- Hf$_2$Si in I4/mcm, +1.2% (001) biaxial strain: HSE06 (remark: without LO-TO splitting) highest optical phonon frequency at Γ 340 cm-1
- Al$_2$FeLu in Cmcm, double counting: fixed, bands: pbesol, kelvin: 600: PBEsol+DMFT at 600 K with a fixed double counting, paramagnetic paramagnetic DMFT band gap 0.0 eV, DMFT mass enhancement 1.74, linear specific-heat coefficient γ (DMFT, per f.u.) 19.8 mJ/(mol K²), DMFT long-time local moment along one axis in the paramagnetic state, maximum over sites 0.91 μ_B, largest single-axis instantaneous local moment from dynamical mean-field theory 1.92 μ_B
- Ga$_2$AgRh$_2$ in P4/mbm: r2SCAN electronic density of states at the Fermi level N(E$_F$) 0.35 per eV per atom
- AlTi$_2$N in R$\bar{3}$m, (10$\bar{1}$1) facet, terminated by a half-occupied layer of Al, with Ti beneath: r2SCAN vacuum work function 3.7 eV